Computed values

Ca6P5Sb (P31m) was studied in PET-OMat-S (machine-learned potential), where its volume of the conventional unit cell equals 309.1 Å³ and its number of atoms in the cell equals 12.

Within r2SCAN+D4, Na2ZnGe2S6 (Cc) is found to have a volume of the conventional unit cell (Z = 4) of 1004 Å³.